Task: estimate the PBE result for tetragonal SmFeSb2 (P4/nmm).
Answer: unit cell volume 187.9 Å³ and number of atoms in the cell 8

Q: What does PET-MAD-S 1.6 (machine-learned potential) give for orthorhombic Cu2S (Cmcm)?
A: The unit cell volume (Z = 4) is 192.1 Å³.

Q: What does r2SCAN give for hexagonal Sc3Pt3CuGe2 (P-62m)?
A: The unit cell volume is 149.7 Å³ and the number of formula units Z is 1.

Task: estimate the PET-OMAD-S (machine-learned potential) result for K2Te (P4/nmm).
Answer: unit cell volume 243.4 Å³ and number of atoms in the cell 6

Task: estimate the rev-vdW-DF2 result for monoclinic Hf4Se3STe4 (Cm).
Answer: unit cell volume 653.7 Å³ and number of atoms in the cell 24

Task: estimate the PET-MAD-S 1.6 (machine-learned potential) result for orthorhombic ZrGaAl (Pmma) (remark: doubtful: it relaxed to a cell whose proportions differ from the given one's by over 8%).
Answer: unit cell volume (6 atoms) 106.6 Å³ and volume per atom 17.76 Å³

Q: What does r²SCAN+rVV10 give for orthorhombic TmPdP (Pnma)?
A: The unit cell volume (12 atoms) is 204.6 Å³.

Task: estimate the MACE-MPA-0 (machine-learned potential) result for D022 HfAl3.
Answer: unit cell volume (8 atoms) 135.0 Å³

Task: estimate the r2SCAN result for orthorhombic Y3MgSn2 (Pnma).
Answer: unit cell volume (24 atoms) 655.0 Å³

Task: estimate the LDA result for tetragonal GaVO4 (I-4).
Answer: unit cell volume 237.5 Å³ and number of atoms in the cell 12

Task: estimate the PET-OMAD-S (machine-learned potential) result for rhombohedral Na2SnWO6 (R-3).
Answer: unit cell volume (hexagonal axes) 353.1 Å³, number of atoms in the cell 30 and volume per atom 11.77 Å³

Q: What does PET-OMAD-S (machine-learned potential) give for MgCd4S3Se2 (R3m)?
A: The unit cell volume (hexagonal axes) is 769.8 Å³ and the number of formula units Z is 3.

Task: estimate the MACE-MPA-0+D3(BJ) (machine-learned potential) result for rhombohedral ScAlO3 (R-3).
Answer: unit cell volume (hexagonal axes) 302.8 Å³, number of atoms in the cell 30 and volume per atom 10.09 Å³

Task: estimate the PBEsol result for rhombohedral Ta2V3Cu (R-3m).
Answer: unit cell volume (hexagonal axes, Z = 3) 256.8 Å³

Q: What does rev-vdW-DF2 give for monoclinic NbMoSe4 (Cm)?
A: The unit cell volume is 250.4 Å³, the number of atoms in the cell is 12 and the volume per atom is 20.86 Å³.

Task: estimate the r2SCAN result for tetragonal ZrVGe (P4/nmm).
Answer: unit cell volume (6 atoms) 101.1 Å³ and volume per atom 16.85 Å³